{"formula": "Ac4Si2Cl3", "sg": "No. 164", "xc": "r2SCAN+rVV10", "unit-cell volume (Z = 1) [Å³]": 292.7}
{"formula": "Ba15MgTe8O40", "sg": "P1", "xc": "r2SCANh", "unit cell volume [Å³]": 992.0, "number of atoms in the cell": 64, "volume per atom [Å³]": 15.50}
{"formula": "Fe2Ca2OS2F2", "sg": "No. 139", "xc": "GGA-PBEsol", "cell volume V [Å³]": 248.8, "number of formula units Z": 2, "volume per atom [Å³]": 13.82}
{"formula": "CSe2", "sg": "No. 205", "xc": "HSE06+D3", "unit cell volume [Å³]": 414.1, "number of atoms in the cell": 12}
{"formula": "magnesium zinc antimonide MgZnSb2", "sg": "No. 129", "xc": "r2SCAN+rVV10", "unit cell volume [Å³]": 257.9, "number of formula units Z": 2}
{"formula": "aluminum tantalum niobium oxide Al2TaNbO8", "sg": "No. 5", "xc": "GGA-PBEsol", "cell volume [Å³]": 225.5, "number of formula units Z": 2, "volume per atom [Å³]": 9.396}
{"formula": "intermetallic Ta2WMo", "sg": "No. 216", "xc": "TM", "unit cell volume (16 atoms) [Å³]": 266.2}
{"formula": "Pt2PdTi3Ge2Si", "sg": "No. 38", "xc": "r2SCAN-L", "volume of the conventional unit cell [Å³]": 278.6, "number of atoms in the cell": 18}
{"formula": "intermetallic Zr2TaAu", "sg": "No. 123", "xc": "r²SCAN", "unit-cell volume [Å³]": 80.17, "number of formula units Z": 1}
{"formula": "Cd5MnPt6", "sg": "Immm", "xc": "r²SCAN", "cell volume (Z = 2) [Å³]": 400.4, "volume per atom [Å³]": 16.68}
{"formula": "LiCdInTe2Se", "sg": "P1", "xc": "TPSSh", "unit cell volume [Å³]": 189.6, "number of formula units Z": 1}
{"formula": "Cs2RbTlCl4", "sg": "I4/mmm", "xc": "HSE", "unit cell volume (16 atoms) [Å³]": 637.6}
{"formula": "intermetallic CaMg2Au2", "sg": "No. 139", "xc": "HSE", "volume of the unit cell (10 atoms) [Å³]": 226.7}
{"formula": "manganese tantalum vanadium oxide Mn2TaVO6", "sg": "No. 146", "xc": "r²SCAN", "cell volume V (hexagonal axes, 30 atoms) [Å³]": 330.6, "volume per atom [Å³]": 11.02}
{"formula": "copper bismuth oxide CuBiO2", "sg": "No. 99", "xc": "SevenNet-l3i5 (machine-learned potential)", "unit cell volume (4 atoms) [Å³]": 58.99}
{"formula": "barium tin vanadium oxide BaSnV2O8", "sg": "No. 12", "xc": "r²SCAN", "volume of the conventional unit cell (Z = 2) [Å³]": 380.9}